DFT results

nickel platinum selenide NiPt5Se12 (C2/m, no. 12) by r²SCAN+rVV10 => Vzz(Ni) 0.81 ×10²¹ V/m², ηQ(Ni) 0.11, absolute value of the nuclear quadrupole coupling constant of nickel 3.17 MHz, Ni NQR frequency ν_NQR (highest line) 1.59 MHz
magnesium iron chloride Mg5FeCl12 (C2/m, no. 12) by r²SCAN+U+rVV10 => Vzz(Fe) 20.8 ×10²¹ V/m², ηQ(Fe) 0.06
strontium lanthanum molybdenum oxide Sr2LaMoO6 (P21/c, no. 14) by r²SCAN+U => Vzz(Sr) -3.90 ×10²¹ V/m², ηQ(Sr) 0.17, absolute value of the nuclear quadrupole coupling constant of strontium 28.8 MHz, Sr NQR frequency ν_NQR (highest line) 4.79 MHz, Vzz(La) 8.84 ×10²¹ V/m², ηQ(La) 0.57
vanadium tungsten silicide V3W3Si2 (R32, no. 155) by r2SCAN => Vzz(Si) 0.16 ×10²¹ V/m², ηQ(Si) 0.00
BaLa2Cu6 intermetallic (P6/mmm, no. 191) by r2SCAN => Vzz(Ba) 4.42 ×10²¹ V/m², ηQ(Ba) 0.00, absolute value of the nuclear quadrupole coupling constant of barium 25.2 MHz, Ba NQR frequency ν_NQR (highest line) 12.6 MHz, Vzz(La) -4.50 ×10²¹ V/m², ηQ(La) 0.00
Cl6HgRbSb (P312, no. 149) by r²SCAN+rVV10 => Vzz(Rb) -0.77 ×10²¹ V/m², ηQ(Rb) 0.00, absolute value of the nuclear quadrupole coupling constant of rubidium 2.48 MHz, Rb NQR frequency ν_NQR (highest line) 1.24 MHz, Vzz(Sb) 0.067 ×10²¹ V/m², ηQ(Sb) 0.00
LiMgIrO4 (Imma) by r2SCAN => Vzz(Li) 0.028 ×10²¹ V/m², absolute value of the nuclear quadrupole coupling constant of lithium 0.027 MHz, Li NQR frequency ν_NQR (highest line) 0.014 MHz, Vzz(Mg) -0.59 ×10²¹ V/m², ηQ(Mg) 0.84
Ba2PdPtBi4 intermetallic (Amm2, no. 38) by r²SCAN+rVV10 => Vzz(Pd) -1.72 ×10²¹ V/m², ηQ(Pd) 0.47, absolute value of the nuclear quadrupole coupling constant of palladium 27.4 MHz, Pd NQR frequency ν_NQR (highest line) 7.90 MHz
Pb2CdO2IBr (Cm) by r²SCAN+rVV10 => Vzz(Cd) -19.7 ×10²¹ V/m², ηQ(Cd) 0.15, Vzz(I) 11.9 ×10²¹ V/m², ηQ(I) 0.50, absolute value of the nuclear quadrupole coupling constant of iodine 198 MHz, I NQR frequency ν_NQR (highest line) 56.9 MHz
magnesium vanadium gallium carbide MgV4GaC2 (P-6m2, no. 187) by r2SCAN => Vzz(Mg) -1.27 ×10²¹ V/m², ηQ(Mg) 0.00, absolute value of the nuclear quadrupole coupling constant of magnesium 6.12 MHz, Mg NQR frequency ν_NQR (highest line) 1.83 MHz, Vzz(Ga) -13.3 ×10²¹ V/m², ηQ(Ga) 0.00
Fe2RhPt6 intermetallic (C2/m, no. 12) by r2SCAN => Vzz(Fe) -1.28 ×10²¹ V/m², ηQ(Fe) 0.82, Vzz(Rh) 1.45 ×10²¹ V/m²
lanthanum iridium aluminum germanide La2Ir4AlGe3 (P-4m2, no. 115) by r2SCAN => Vzz(La) 4.40 ×10²¹ V/m², ηQ(La) 0.06, absolute value of the nuclear quadrupole coupling constant of lanthanum 21.9 MHz, La NQR frequency ν_NQR (highest line) 4.69 MHz, Vzz(Al) -0.95 ×10²¹ V/m², ηQ(Al) 0.00
C17H10F5FeNO (P21, no. 4) by r²SCAN+rVV10 => Vzz(N) -8.13 ×10²¹ V/m², ηQ(N) 0.26, absolute value of the nuclear quadrupole coupling constant of nitrogen 4.02 MHz, N NQR frequency ν_NQR (highest line) 3.27 MHz, Vzz(Fe) 11.3 ×10²¹ V/m², ηQ(Fe) 0.37
Ba2NiPt4Ge3 (P-4m2) by r2SCAN => Vzz(Ba) 1.73 ×10²¹ V/m², ηQ(Ba) 0.16, absolute value of the nuclear quadrupole coupling constant of barium 9.85 MHz, Ba NQR frequency ν_NQR (highest line) 4.95 MHz, Vzz(Ni) -1.16 ×10²¹ V/m²
rubidium potassium tantalum selenide Rb2KTaSe4 (I-42m, no. 121) by r²SCAN+rVV10 => Vzz(Se) 1.51 ×10²¹ V/m², ηQ(Se) 0.23
In2S2SeSi (P-1, no. 2) by r²SCAN+rVV10 => Vzz(Si) -2.14 ×10²¹ V/m², ηQ(Si) 0.99, Vzz(Se) 21.5 ×10²¹ V/m², ηQ(Se) 0.17
RbTl2ScF6 (P21/c) by r2SCAN => Vzz(Rb) -5.77 ×10²¹ V/m², ηQ(Rb) 0.24, absolute value of the nuclear quadrupole coupling constant of rubidium 18.6 MHz, Rb NQR frequency ν_NQR (highest line) 9.41 MHz, Vzz(Tl) 3.04 ×10²¹ V/m², ηQ(Tl) 0.81
Sc3FeGa3Sn2 intermetallic (P-62m, no. 189) by r2SCAN => Vzz(Ga) -10.1 ×10²¹ V/m², ηQ(Ga) 0.19, absolute value of the nuclear quadrupole coupling constant of gallium 41.8 MHz, Ga NQR frequency ν_NQR (highest line) 21.0 MHz, Vzz(Sn) -11.4 ×10²¹ V/m², ηQ(Sn) 0.00
Ag7NO11 (Fmm2, no. 42) by r2SCAN => Vzz(N) -0.99 ×10²¹ V/m², ηQ(N) 0.11, absolute value of the nuclear quadrupole coupling constant of nitrogen 0.491 MHz, N NQR frequency ν_NQR (highest line) 0.382 MHz
SrNi2Al9 (P6/mmm) by r2SCAN => Vzz(Sr) -0.94 ×10²¹ V/m², ηQ(Sr) 0.00, absolute value of the nuclear quadrupole coupling constant of strontium 6.90 MHz, Sr NQR frequency ν_NQR (highest line) 1.15 MHz, Vzz(Ni) -1.96 ×10²¹ V/m², ηQ(Ni) 0.00
potassium cerium plutonium selenide K3Ce3PuSe8 (R-3m, no. 166) by r²SCAN+rVV10 => Vzz(K) -1.10 ×10²¹ V/m², ηQ(K) 0.31, absolute value of the nuclear quadrupole coupling constant of potassium 1.60 MHz, K NQR frequency ν_NQR (highest line) 0.815 MHz
BaSrCu2Se2F2 (P4mm) by r2SCAN => Vzz(F) -1.30 ×10²¹ V/m², ηQ(F) 0.35
Ba8Br4NP3 (R-3m, no. 166) by r²SCAN+rVV10 => Vzz(P) 1.26 ×10²¹ V/m², ηQ(P) 0.63, Vzz(N) 0.64 ×10²¹ V/m², ηQ(N) 0.00, absolute value of the nuclear quadrupole coupling constant of nitrogen 0.318 MHz, N NQR frequency ν_NQR (highest line) 0.239 MHz
MgPd12Ga3 (P4/mmm) by r2SCAN => Vzz(Mg) 0.13 ×10²¹ V/m², ηQ(Mg) 0.00, absolute value of the nuclear quadrupole coupling constant of magnesium 0.628 MHz, Mg NQR frequency ν_NQR (highest line) 0.188 MHz
C26H28N6O4S2 (P-1, no. 2) by r²SCAN+rVV10 => Vzz(S) -19.8 ×10²¹ V/m², ηQ(S) 0.33, absolute value of the nuclear quadrupole coupling constant of sulfur 33.3 MHz, S NQR frequency ν_NQR (highest line) 17.0 MHz
yttrium manganese phosphide YMn4P2 (P42/mnm, no. 136) by r2SCAN => Vzz(Y) -1.03 ×10²¹ V/m², ηQ(Y) 0.25, Vzz(Mn) -3.67 ×10²¹ V/m², ηQ(Mn) 0.34, absolute value of the nuclear quadrupole coupling constant of manganese 29.3 MHz, Mn NQR frequency ν_NQR (highest line) 8.58 MHz
Ba6OSSn2 (Fm-3m, no. 225) by r²SCAN+rVV10 => Vzz(Ba) -14.9 ×10²¹ V/m², ηQ(Ba) 0.00, absolute value of the nuclear quadrupole coupling constant of barium 85.0 MHz, Ba NQR frequency ν_NQR (highest line) 42.5 MHz, Vzz(Sn) 0.00 ×10²¹ V/m², Vzz(O) 0.00 ×10²¹ V/m²
Ba6RhIr (C2/m) by r²SCAN+rVV10 => Vzz(Rh) 1.68 ×10²¹ V/m², ηQ(Rh) 0.49
sodium actinium palladium oxide NaAcPdO3 (Immm, no. 71) by r2SCAN => Vzz(Na) 1.01 ×10²¹ V/m², ηQ(Na) 0.66, absolute value of the nuclear quadrupole coupling constant of sodium 2.54 MHz, Na NQR frequency ν_NQR (highest line) 1.36 MHz, Vzz(Ac) -11.8 ×10²¹ V/m², ηQ(Ac) 0.24
AgTe2 (Pa-3) by r²SCAN+rVV10 => Vzz(Ag) 1.11 ×10²¹ V/m², ηQ(Ag) 0.00, Vzz(Te) 47.2 ×10²¹ V/m², ηQ(Te) 0.00
ScNbRh6 intermetallic (Fm-3m, no. 225) by r2SCAN => Vzz(Sc) 0.00 ×10²¹ V/m², Vzz(Nb) 0.00 ×10²¹ V/m², Vzz(Rh) -3.69 ×10²¹ V/m², ηQ(Rh) 0.39
MgRhPd6 intermetallic (P4/mmm, no. 123) by r2SCAN => Vzz(Mg) 0.05 ×10²¹ V/m², ηQ(Mg) 0.00, absolute value of the nuclear quadrupole coupling constant of magnesium 0.242 MHz, Mg NQR frequency ν_NQR (highest line) 0.073 MHz, Vzz(Rh) -0.40 ×10²¹ V/m², ηQ(Rh) 0.00